First-principles data

- LaPd4Pt2 (space group I4/mmm, No. 139), (110) facet, top layer LaPd2, then Pd: r2SCAN electron work function 3.62 eV
- Sn4As3 (space group R-3m, No. 166), (10-11) facet, top layer Sn, then As and As: r²SCAN+rVV10 electron work function 4.55 eV
- Pt9Si2As6 (space group Fm-3m), (311) surface: r²SCAN+rVV10 electron work function 4.88 eV
- Co2AsTe2 (space group P63/mmc, No. 194), 2D slab, 1 layer: r²SCAN+rVV10 electron work function 4.76 eV
- Y3Co (space group Pnma, No. 62), (100) facet, 10.3 Å film: r2SCAN electron work function 2.75 eV
- RhNi3Si2 (space group Pmc21, No. 26), (010) facet, 20.7 Å film: HSE06 (remark: doubtful) electron work function 4.63 eV
- A15 triniobium aluminide, (310) facet: PBEsol electron work function 4.12 eV
- SrMg2InGe (space group I4mm, No. 107), (101) facet, top layer half a layer of Sr, then Mg: r2SCAN electron work function 2.75 eV
- YCoC2 (space group Amm2, No. 38), (100) facet, no spin: r2SCAN electron work function 2.28 eV
- Zn4Sb2Te3 (space group P21212), (105) surface: r²SCAN+rVV10 electron work function 5.23 eV
- molybdenum diphosphide (space group Cmc21, No. 36), (010) facet, top layer P, then Mo: r2SCAN electron work function 4.89 eV
- TaSiP (space group P4/nmm, No. 129), (100) facet, 8.5 Å film: r2SCAN electron work function 4.71 eV